Calculated properties

Compound & Space group & Method & Unit-cell volume (Z = 2) [Å³] \\
\hline
TaNbGe & No. 107 & rVV10 & 105.8 \\